According to r²SCAN, Al2In5Ti4 (No. 10) has a log moment slope with log volume of 5.92 and a hydrostatic bulk modulus of 89.9 GPa.
At the GGA-PBEsol level, Co2IrW (No. 63) shows a lattice constant a of 5.292 Å, a lattice constant b of 8.944 Å, a lattice constant c of 4.151 Å, a density of 16.70 g/cm³, a mean distance to the nearest neighbour of 2.523 Å and a shortest distance from W to its first shell of neighbours of 2.522 Å.